[hybrid DFT (HSE06)] IrPb in P6_3/mmc: electronic density of states near the Fermi level (within about 0.4 eV) = 0.357 states/eV per atom, highest zone-center phonon frequency of the computed cell = 164.5 cm-1
[vdW-DF-cx] SnZr3S4Se4 in P3m1: electronic density of states near the Fermi level (within about 0.4 eV) = 0.187 states/eV per atom
[DFT (r2SCAN)] Pt6PdNi in P4/mmm (remark: doubtful: the run may have ended in a false, metastable or unconverged electronic or spin state): electronic density of states near the Fermi level (within about 0.4 eV) = 1.196 states/eV per atom, spin polarization near the Fermi level = -22.56 %, maximum site-projected spin moment = 1.091 μ_B
[DFT (r2SCAN)] Pd3NiGa4 in R3, Au substituting for Ni, 1 in 4: electronic density of states near the Fermi level (within about 0.4 eV) = 0.253 states/eV per atom
[DFT (r2SCAN)] HfRuGe in Pnma: electronic density of states near the Fermi level (within about 0.4 eV) = 0.346 states/eV per atom
[DFT (r2SCAN)] VIr7 in Fm-3m, neutral vacancy on the iridium sublattice (v(Ir)) (next to 12 Ir), simulation box of 32 atoms: electronic density of states near the Fermi level (within about 0.4 eV) = 0.771 states/eV per atom
[PBEsol+D3(BJ)] AgAuSb2Te2 in Cm: electronic density of states near the Fermi level (within about 0.4 eV) = 0.333 states/eV per atom
[DFT (r2SCAN)] Hf5In3 in Cmmm, neutral vacancy on the indium sublattice (V(In)) (next to 10 Hf and 2 In), simulation box of 32 atoms: electronic density of states near the Fermi level (within about 0.4 eV) = 0.801 states/eV per atom